At the Boltzmann transport with scattering in proportion to the density of states (r2SCAN's bands fitted to HSE06's, with spin-orbit coupling) level, cubic calcium ruthenium palladium hydride (Ca₂RuPdH₆) [#225] (temperature: 600, bands: hse06, doping: 21) shows a Seebeck coefficient with 10²¹ electrons per cm³ at 600 K, with scattering in proportion to the density of states of -48 μV/K and a Seebeck coefficient with 10²¹ holes per cm³ at 600 K, with scattering in proportion to the density of states of 137 μV/K.